Computed values

Calculations on a hole trapped by its own lattice distortion in monoclinic Ca2PtSnO6 (P21/c, no. 14) with r²SCAN yield a self-trapping energy of 0.11 eV, a trap level above the valence band edge of 0.45 eV and a lattice distortion energy of 0.34 eV. Calculations on aluminum at the silicon position (Al_Si) in orthorhombic SiO2 (C2221, no. 20) with r2SCAN with HSE06 band edges (remark: further charges may be stable) yield a zero-phonon line for electron capture in charge state 0 of 4.75 eV, a Franck–Condon shift for electron capture at charge 0 of 1.45 eV, an avg. phonon energy (e⁻ capture at q = 0) of 88 meV, a Huang–Rhys factor S (lower bound, electron capture, q = 0) of 16.5, a classical energy barrier to non-radiative electron capture by the defect in charge state 0 of 1.87 eV and a free-to-bound emission peak (radiative electron capture, initial q = 0) of 3.30 eV. Calculations on monoclinic Hf2Ta3Sb4 (Cm, no. 8) with HSE06 yield a computed E_gap of 0.00 eV. When CuSbS2 (Pnma) is measured, the longitudinal speed of sound is 3.13 km/s (single crystal, ultrasound). Calculations on monoclinic CuSbS2 (C2/c, no. 15) with r²SCAN yield a ratio of bulk to shear moduli (K/G) of 1.79, a longitudinal sound velocity of 3.38 km/s, a S-wave velocity V_S of 1.91 km/s, an average sound speed v_avg of 2.13 km/s, a Θ_D of 228 K and a lower limit of lattice thermal conductivity of 0.52 W/mK. With r2SCAN with HSE06 band edges, we obtain for N on O's site in RbZn2(HPO4)(PO4) (P-1) (site 2i at 0.43 0.7 0.55, in the growth that favours it most) a defect formation energy at the valence band maximum (q = +1) of 3.29 eV, a defect formation energy at the valence band maximum (q = 0) of 3.55 eV and a defect formation energy at the valence band maximum (q = -1) of 6.58 eV. With r2SCAN+U+rVV10, we obtain for Co(PF6)2 (P-1) an E_exf per unit area of 14.7 meV Å⁻², an exfoliation energy of 21 meV/atom, a monolayer ionization potential of 9.82 eV and a monolayer electron affinity of 5.69 eV. Calculations on a neutral iodine-on-bismuth antisite defect (I_Bi) in tetragonal YbBi2O4I (P4/mmm, no. 123) (32-atom simulation cell, with respect to the elemental phases) with HSE06 (remark: doubtful: it includes the strain energy of another functional's geometry) yield an energy of formation of 2.15 eV. Calculations on conduction-band electrons in monoclinic Ca2Ir2Si (C2/c, no. 15) with HSE06+SOC yield a Seebeck coefficient (1e+18 cm⁻³ doping, 900 K) of -10 uV/K, a Seebeck coefficient (1e+19 cm⁻³ doping, 900 K) of -10 uV/K, a Seebeck coefficient (1e+20 cm⁻³ doping, 900 K) of -10 uV/K and a Seebeck coefficient (1e+21 cm⁻³ doping, 900 K) of -8 uV/K. Calculations on MgNiGa2 (Cmcm) with r²SCAN yield a λ of 0.34, a percentage of the electron-phonon coupling constant λ from the three lowest branches of 26 %, a critical temperature for superconductivity of 0.00 K, an anisotropic T_c of 0.00 K, an electronic heat capacity coefficient renormalised by electron-phonon coupling of 4.2 mJ/(K² mol of formula units) and a N(E_F) for both spins of 0.33 per eV per atom. With r²SCAN, we obtain for tetragonal KNbF6 (P42/mcm, no. 132) a frequency of the strongest IR mode of 611 cm-1, an integrated IR intensity (strongest peak) of 864 km/mol, a total infrared intensity of 2306 km/mol and a max. polar LO freq. of 696 cm-1. Calculations on triclinic Cs5InTa6F36 (P1, no. 1) with r²SCAN yield a ΔE_f of -3.47 eV/atom. With r2SCAN+U, we obtain for Ba2Cu2NiF12 (P-1) (at 300 K) a lattice contribution to the thermal conductivity of 1.9 W/mK, an isotopically pure κ_ph of 1.9 W/mK, a lattice thermal conductivity κ_L for 100 nm grains of 1.6 W/mK, a thermal diffusivity α (lattice only) of 0.70 mm²/s, a ρc_v of 2.70 MJ/(m³ K) and a heat-capacity-weighted anharmonic linewidth (% of frequency) of 2.9. Calculations on monoclinic VMo4 (C2/m, no. 12) with r²SCAN yield a reflectance trough wavelength of 430 nm and a reflectivity at the dip of 56 %. Calculations on Mg vacancy in Cu2MgSiS4 (I-42m) with r2SCAN with HSE06 band edges yield a number of unpaired electrons in the -1 charge state of 1 and a number of unpaired electrons in the -2 charge state of 0.00. With r2SCAN+rVV10, we obtain for CaLaPS (R3m) an energy above the convex hull of 77 meV/atom, a cohesive energy of 5.34 eV/atom and a ρ of 3.91 g cm⁻³. Calculations on conduction-band electrons in tetragonal Sr4BiSbO (I4mm, no. 107) with r2SCAN+SOC yield a Seebeck coefficient (1e+18 cm⁻³ doping, 300 K) of -339 uV/K, a Seebeck coefficient (1e+19 cm⁻³ doping, 300 K) of -158 uV/K and a Seebeck coefficient (1e+20 cm⁻³ doping, 300 K) of -52 uV/K. With LDA, we obtain for monoclinic LaBiO4 (C2/c, no. 15) an effective mass of electrons of 0.37 mₑ. With r²SCAN, we obtain for tetragonal TiCr2Mn3 (P4/mmm, no. 123) a logarithmic volume derivative of the magnetic moment of 1.05 and a bulk modulus B of 80.4 GPa. Calculations on orthorhombic Y2PdAu (Amm2, no. 38) with r²SCAN yield an electronic DOS at the Fermi energy of 0.56 per eV per atom. Calculations on tetragonal YPd2Sn2 (P4/nmm, no. 129) with r²SCAN yield an ε_2^inter(3 eV) of 9.3 and an ε_2^inter(5 eV) of 7.1. Calculations on tetragonal Zr2TiInN (P4/mmm, no. 123) with r²SCAN yield an ε_2^inter(0.5 eV) of 57, an ε_2^inter(0.75 eV) of 48, an ε_2^inter(1 eV) of 30, an ε_2^inter(1.25 eV) of 21, an ε_2^inter(1.5 eV) of 18 and an ε_2^inter(2 eV) of 21. With r²SCAN, we obtain for the (100) surface of tetragonal Fe4Al3Ge (P4/mmm, no. 123) (top layer Al3Ge, then 4 Fe) a work function φ of 3.83 eV. Calculations on KPaS3 (R-3) with r2SCAN+rVV10 yield an energy above the convex hull of 0.0 meV/atom, a cohesive energy of 5.19 eV/atom, a ρ of 4.11 g cm⁻³ and a formation energy per atom including spin-orbit coupling of -1.800 eV/atom. Calculations on tetragonal FePt6Ga (P4/mmm, no. 123) with r²SCAN yield a shortest Fe–Pt distance of 2.74 Å, a distance between nearest platinum atoms of 2.74 Å and a shortest Pt–Ga distance of 2.75 Å. Calculations on tetragonal SrLaAlO4 (I4mm, no. 107) with HSE06 yield a computed min. direct gap of 4.77 eV and a computed E_g (with SOC) of 4.54 eV. Calculations on trigonal CaPd5C3 (P-3m1, no. 164) with r²SCAN yield a ΔE_f of -0.02 eV/atom. With r²SCAN, we obtain for tetragonal Sr2SiO3Cl2 (I4/m, no. 87) a bulk modulus B of 63 GPa. With r²SCAN, we obtain for Sc3SnO (Pm-3m) (remark: has imaginary modes) a largest imaginary phonon frequency of -95 cm-1 and an ω_max of 435 cm-1. With r²SCAN, we obtain for cubic WTeO6 (Fm-3m, no. 225) an energy above the convex hull of 58 meV/atom, a cohesive energy of 4.97 eV/atom, a ρ of 6.29 g cm⁻³ and a formation energy per atom including spin-orbit coupling of -1.547 eV/atom. With r2SCAN+rVV10, we obtain for rhombohedral Ag3TeS3Cl (R3m, no. 160) an electron DOS effective mass of 0.35 mₑ, an effective conduction band density of states (300 K) of 5.2e+18 per cm³, a ΔE to next CB of 0.15 eV, a hole eff. mass of 1.1 mₑ, a hole density-of-states effective mass of 1.0 mₑ and a valence band effective density of states N_v at 300 K of 2.5e+19 per cm³. With r²SCAN, we obtain for monoclinic Ba2PmBiO6 (C2/m, no. 12) (remark: 4f levels left out) an energy above the convex hull of 0.0 meV/atom, a ρ of 7.27 g cm⁻³ and a formation energy per atom including spin-orbit coupling of -2.567 eV/atom. Calculations on cubic Cs2OsBr6 (Fm-3m, no. 225) with r2SCAN+rVV10 yield an energy above the convex hull of 0.0 meV/atom, a cohesive energy of 3.26 eV/atom and a ρ of 5.25 g cm⁻³.